Calculated properties

[r2SCAN with HSE06 band edges] Gd2S3-type yttria, Y-site Zr, 4c site at fractional coordinates (0.26, 0.25, 0.95), growth optimized for forming this defect (remark: further charges may be stable): defect formation energy E^f for a mid-gap Fermi level = -1.43 eV
[r2SCAN with HSE06 band edges] Sc2(CN2)3 [R-3c], S on N's site, in equilibrium with the phases into which the crystal would decompose: defect formation energy E^f for a mid-gap Fermi level = 2.13 eV
[r2SCAN+rVV10 with HSE06 band edges] CaHAsO4·H2O [Pbcn, no. 60], H vacancy, Wyckoff 8d, x = 0.19, y = 0.24, z = 0.31, optimal growth conditions for forming this defect: defect formation energy E^f for a mid-gap Fermi level = 0.98 eV
[r2SCAN with HSE06 band edges] K2ZrSi3O9 [P63/m], Al on Zr's site, in the growth that favours it most (remark: further charges may be stable): defect formation energy E^f for a mid-gap Fermi level = 0.34 eV
[r2SCAN+rVV10 with HSE06 band edges] La3Cu3Bi4 [I-43d], C on Bi's site, in the growth that favours it most: defect formation energy E^f for a mid-gap Fermi level = 4.09 eV
[r2SCAN+rVV10 with HSE06 band edges] Cd4TeSe3 [P-43m, no. 215], interstitial H, in the growth limit that most favours this defect: defect formation energy E^f for a mid-gap Fermi level = 1.36 eV
[r2SCAN with HSE06 band edges] Bi2S6O21 [P-1], interstitial H, in the growth that favours it most: defect formation energy E^f for a mid-gap Fermi level = 0.69 eV
[r2SCAN+rVV10 with HSE06 band edges] Al2Se3 (aluminum selenide) [Cc, no. 9], Al-site Dy, under growth conditions most conducive to the defect, on the 4a site at (0.03, 0.25, 0.5): defect formation energy E^f for a mid-gap Fermi level = 1.53 eV
[r2SCAN+rVV10 with HSE06 band edges] AgMg2InTe4 [I-42m, no. 121], In-site Zn, in the growth limit that most favours this defect: defect formation energy E^f for a mid-gap Fermi level = 0.33 eV
[r2SCAN with HSE06 band edges] BaAl2(P2O7)2 [P-1], Ba vacancy, in the growth that favours it most: defect formation energy E^f for a mid-gap Fermi level = -1.10 eV
[r2SCAN with HSE06 band edges] Sr3WO6 (tristrontium tungstate) [R-3, no. 148], interstitial H, in the growth limit that most favours this defect: defect formation energy E^f for a mid-gap Fermi level = 0.15 eV
[r2SCAN with HSE06 band edges] Mg4ZrN4 [P-1, no. 2], Mg-site Al, 2i site at (0.26, 0.74, 0.5), under the growth conditions most favorable for the defect: defect formation energy E^f for a mid-gap Fermi level = -0.37 eV
[r2SCAN with HSE06 band edges] Pb4Zr3TiO12 (PZT 75/25) [P1, no. 1], Zr-on-Ti antisite, in the growth limit that most favours this defect: defect formation energy E^f for a mid-gap Fermi level = -0.07 eV
[r2SCAN+rVV10 with HSE06 band edges] Mg3Te2Se [Cc, no. 9], Te vacancy, under growth conditions most conducive to the defect, on the 4a site at (0.39, 0.25, 0.64) (remark: further charges may be stable): defect formation energy E^f for a mid-gap Fermi level = 1.86 eV
[r2SCAN with HSE06 band edges] pyrochlore yttrium pyrogermanate [Fd-3m, no. 227], Y self-interstitial, in the growth limit that most favours this defect (remark: further charges may be stable): defect formation energy E^f for a mid-gap Fermi level = 6.18 eV
[r2SCAN+rVV10 with HSE06 band edges] SiSe2 (silicon diselenide) [I-42d, no. 122], Se vacancy, in the growth limit that most favours this defect: defect formation energy E^f for a mid-gap Fermi level = 1.49 eV
[r2SCAN with HSE06 band edges] Cu2HfSe3 [C2/m], N on Se's site, site 4i at 0.08 0 0.83, in the growth that favours it most: defect formation energy E^f for a mid-gap Fermi level = 1.57 eV
[r2SCAN+rVV10 with HSE06 band edges] TlLuTe2 [R-3m, no. 166], Tl vacancy, in the growth limit that most favours this defect (remark: Its formation energy is below zero at every Fermi level, so either the crystal takes up this defect in bulk, or a competing phase that would limit it isn't listed): defect formation energy E^f for a mid-gap Fermi level = -0.77 eV
[r2SCAN with HSE06 band edges] Sr3B2S6 [C2/c], S on B's site, in the growth that favours it most: defect formation energy E^f for a mid-gap Fermi level = 0.85 eV
[r2SCAN with HSE06 band edges] BaSi(PO4)2 [C2/m, no. 12], O-site Cl, 4i site at (0.32, 0, 0.88), under the growth conditions most favorable for the defect: defect formation energy E^f for a mid-gap Fermi level = 2.26 eV
[r2SCAN+rVV10 with HSE06 band edges] Ag2ZnSnTe4 [I-4], F on Te's site, in the growth that favours it most: defect formation energy E^f for a mid-gap Fermi level = 1.64 eV
[r2SCAN with HSE06 band edges] zinc-blende BeSe [F-43m], N on Se's site, in the growth that favours it most: defect formation energy E^f for a mid-gap Fermi level = 1.16 eV
[r2SCAN with HSE06 band edges] cubic spinel AgIn5S8 [F-43m, no. 216], In-site Sn, crystallographic site 16e at (0.63, 0.63, 0.63), synthesis conditions most favoring the defect: defect formation energy E^f for a mid-gap Fermi level = -0.52 eV
[r2SCAN+rVV10 with HSE06 band edges] CuHgSeBr [Pmma, no. 51], Cu-on-Hg antisite, Wyckoff position 2f (0.25, 0.5, 0.72), chemical potentials set by the host's decomposition products: defect formation energy E^f for a mid-gap Fermi level = 0.29 eV
[r2SCAN with HSE06 band edges] CdSiAsP [Cc, no. 9], interstitial H, in the growth limit that most favours this defect: defect formation energy E^f for a mid-gap Fermi level = 1.57 eV
[r2SCAN with HSE06 band edges] Ca4(CN2)N2 [Pnma, no. 62], Ca-site Er, 4c site at fractional coordinates (0.14, 0.25, 0.76), growth optimized for forming this defect: defect formation energy E^f for a mid-gap Fermi level = 0.29 eV
[r2SCAN with HSE06 band edges] RbAlSiO4 [Pna21], F on O's site, site 4a at 0.01 0.41 0.52, in the growth that favours it most: defect formation energy E^f for a mid-gap Fermi level = 0.28 eV
[r2SCAN+rVV10 with HSE06 band edges] GeAsSe [C2/m, no. 12], Se-site Sb, in the growth limit that most favours this defect: defect formation energy E^f for a mid-gap Fermi level = 0.83 eV
[r2SCAN with HSE06 band edges] RhSbAs [P2_1/c, no. 14], As-site Ge, in the growth limit that most favours this defect: defect formation energy E^f for a mid-gap Fermi level = 0.25 eV
[r2SCAN with HSE06 band edges] Sc4C3 [I-43d, no. 220], Sc-site Zn, in the growth limit that most favours this defect: defect formation energy E^f for a mid-gap Fermi level = 1.45 eV
[r2SCAN with HSE06 band edges] Li2CaGeO4 (lithium calcium germanate) [I-42m, no. 121], Ca-site Nd, in the growth limit that most favours this defect: defect formation energy E^f for a mid-gap Fermi level = -0.41 eV
[r2SCAN with HSE06 band edges] Ca5ZnO6 [C2/m, no. 12], O vacancy, 8j position, fractional coordinates 0.24, 0.34, 0.75, at the defect's most favourable allowed chemical potentials (remark: further charges may be stable): defect formation energy E^f for a mid-gap Fermi level = 1.82 eV